DFT results

| Compound | Symmetry | Case | Functional | E_surf [J m⁻²] |
|---|---|---|---|---|
| Mg3NiSi2O8 | R-3m | (01-18) surface | r2SCAN+U | 1.91 |
| CsLi₂O₃H₃ | No. 11 | (102̄)-oriented surface | r2SCAN meta-GGA | 0.25 |
| Ti₂Ge | No. 194 | (0001)-oriented surface | r2SCAN meta-GGA | 1.81 |
| Co₂Fe₅Mn | No. 35 | (010)-oriented surface, 5.9 Å film | MACE-MPA-0 (machine-learned potential) | 2.38 |
| Zn2NCl | Pna21 | (100) surface | r2SCAN meta-GGA | 0.73 |
| rock-salt ScBi | Fm-3m | (100) surface, ending in ScBi over ScBi | r2SCAN+rVV10 | 0.68 |
| Zn₃AuIr₂ | No. 123 | (110)-oriented surface, 4.4 Å film | GGA-PBEsol | 1.64 |
| AuAl | C2/m | (31-2) surface | r2SCAN meta-GGA | 1.01 |